Computed values

Task: estimate the DFT (PBEsol) result for SrCo2Ge2 in I4/mmm.
Answer: cell volume V 169.9 Å³ and number of formula units Z 2

Task: estimate the r2SCAN+D3 result for chalcostibite copper antimony disulfide.
Answer: unit cell volume (Z = 4) 326.6 Å³

Q: What does DFT (r2SCAN) give for MgV2Se4 in No. 141?
A: The cell volume is 627.5 Å³, the number of atoms in the cell is 28 and the volume per atom is 22.41 Å³.

Task: estimate the DFT (r2SCAN) result for Sc5AsS4 in No. 71.
Answer: volume of the unit cell 365.0 Å³, number of formula units Z 2 and volume per atom 18.25 Å³

Q: What does SG4 give for Hg3MgSTe3 in No. 160?
A: The unit-cell volume (hexagonal axes) is 764.8 Å³ and the number of formula units Z is 3.

Task: estimate the AM05 result for NaHF2 in Pnnm.
Answer: cell volume 92.93 Å³ and number of atoms in the cell 8

Task: estimate the r2SCAN+U result for Ni9O10 in No. 2.
Answer: volume of the unit cell 178.8 Å³ and number of atoms in the cell 19

Task: estimate the DFT (r2SCAN) result for ordered Mg0.5Hg0.5SiAs2 in No. 82.
Answer: volume of the unit cell (16 atoms) 378.7 Å³